DFT results

Task: estimate the r2SCAN meta-GGA result for orthorhombic U2Ru5In (Pbam).
Answer: magnetic moment per formula unit 0.00 μB

Q: What does r2SCAN meta-GGA give for SmPdCd (P-62m) (remark: 4f moments left out)?
A: The magnetic moment per formula unit is 0.00 μB.

Task: estimate the r2SCAN meta-GGA result for cubic Sn2BrF3 (P2_13).
Answer: total spin moment 0.00 μB/formula unit

Task: estimate the GGA-PBE result for Mn3CoN (R3m) (remark: another spin order may be lower).
Answer: magnetic moment per formula unit 4.8 μB

Q: What does GGA-PBE give for tetragonal Ni3Fe (I4/mmm)?
A: The total magnetic moment per formula unit is 4.58 μB.

Task: estimate the r2SCAN+U result for orthorhombic lithium manganese orthosilicate (Pmn2_1).
Answer: magnetic moment per formula unit 0.00 μB

Q: What does r2SCAN+U give for Hf2TiO5 (P-1)?
A: The magnetic moment per formula unit is 0.00 μB.

Q: What does r2SCAN meta-GGA give for monoclinic Ba2AgReN4 (P2_1/m)?
A: The total magnetic moment is 0.00 μB per formula unit.

Q: What does r2SCAN meta-GGA give for rhombohedral Ca3CuGa2P3S (R3m)?
A: The magnetic moment per formula unit is 0.00 μB.

Task: estimate the HSE06 hybrid DFT result for orthorhombic TlCuThTe3 (Pnma).
Answer: total spin moment 0.00 μB/formula unit

Q: What does r2SCAN+D4 give for monoclinic Sb5Te (C2/m)?
A: The total spin moment is 0.00 μB per formula unit.

Q: What does DFT-LDA give for MnCoNiIn (F-43m)?
A: The total magnetization is 4.62 μB per formula unit.

Task: estimate the r2SCAN+rVV10 result for orthorhombic KAsSe2 (Ama2).
Answer: magnetic moment 0.00 μB/formula unit

Task: estimate the r2SCAN meta-GGA result for CuZnGa4 (I4/mcm).
Answer: total magnetic moment per formula unit 0.00 μB

Task: estimate the r2SCAN+rVV10 result for KMn2AuP2 (I4mm).
Answer: total spin moment per formula unit 0.00 μB

Q: What does GGA-PBEsol give for LiZnGe (F-43m)?
A: The total spin moment is 0.00 μB per formula unit.

Q: What does r2SCAN meta-GGA give for tetragonal Al2IrO6 (P4_2/mnm)?
A: The net magnetic moment is 0.00 μB per formula unit.

Q: What does r2SCAN meta-GGA give for trigonal Li2BaW2O8 (P-3)?
A: The total spin moment per formula unit is 0.00 μB.

Task: estimate the LAK result for monoclinic Ti3ZrCrN5 (Cm) (remark: another spin order may be lower).
Answer: net magnetic moment 2.38 μB per formula unit

Task: estimate the HSE06 hybrid DFT result for orthorhombic UAg2 (Cmcm) (remark: another spin order may be lower).
Answer: total magnetic moment 3.62 μB per formula unit

Q: What does r2SCAN meta-GGA give for Pt2FeAl (I4/mmm)?
A: The net magnetic moment is 0.00 μB/formula unit.

Q: What does GGA-PBE give for tetragonal Sr4As2O (I4/mmm)?
A: The total spin moment is 0.00 μB/formula unit.

Q: What does r2SCAN meta-GGA give for hexagonal barium zinc tungstate (P6_3mc)?
A: The total magnetization per formula unit is 0.00 Bohr magnetons.

Q: What does r2SCAN meta-GGA give for orthorhombic ZrNi5 (Cmmm)?
A: The magnetic moment per formula unit is 1.10 μB.

Task: estimate the HSE06+D3 result for BaSnS3 (Pnma).
Answer: net moment 0.00 μB/formula unit

Q: What does r2SCAN meta-GGA give for tetragonal Bi2NbO4(AsO4) (I-4)?
A: The magnetic moment is 0.00 μB per formula unit.

Q: What does GGA-PBE give for hexagonal U5SiSb3 (P6_3/mcm)?
A: The magnetic moment is 12.76 μB/formula unit.

Q: What does r2SCAN+rVV10 give for monoclinic Na2H(OH) (P2_1/m)?
A: The total magnetization per formula unit is 0.00 Bohr magnetons.

Q: What does r2SCAN meta-GGA give for orthorhombic GdNiIr4 (Cmmm)?
A: The total magnetic moment is 3.41 μB per formula unit.

Q: What does r2SCAN+rVV10 give for ZrVPt2Se8 (P2/m) (remark: another spin order may be lower)?
A: The total magnetization per formula unit is 1.12 Bohr magnetons.

Q: What does r2SCAN meta-GGA give for tetragonal LiYb2F5 (I4_1/a)?
A: The magnetic moment is 0.00 μB per formula unit.

Task: estimate the GGA-PBE result for monoclinic Y2O2(TeO3) (P2_1).
Answer: magnetic moment 0.00 μB per formula unit